Computed values

crystal & space group & theory & result \\
\hline
ScCo$_2$Pb & No. 225 & DFT-PBEsol & cell volume 239.7 Å³; number of atoms in the cell 16 \\
ZnZr(BO$_3$)$_2$ & No. 148 & hybrid DFT (HSE06) & cell volume (hexagonal axes) 298.8 Å³; number of formula units Z 3 \\
YAuZn4 & F-43m & DFT (LDA) & cell volume (24 atoms) 368.0 Å³ \\
La16MnPd31B32C16 & I-42m & DFT (r2SCAN) & cell volume (Z = 2) 2580 Å³ \\
VMoN$_2$ & No. 187 & MACE-MPA-0 (machine-learned potential) & cell volume (8 atoms) 75.85 Å³; volume per atom 9.482 Å³ \\
ordered Cs$_{0.5}$K$_{0.5}$MgSb & No. 99 & DFT (r2SCAN) & cell volume (6 atoms) 210.4 Å³; volume per atom 35.07 Å³ \\
VCrB$_2$ & No. 38 & DFT-PBEsol & cell volume 67.88 Å³; number of atoms in the cell 8 \\
Tl$_2$AuCuO$_2$ & No. 12 & DFT-PBEsol & cell volume 252.7 Å³; number of formula units Z 2; volume per atom 21.06 Å³ \\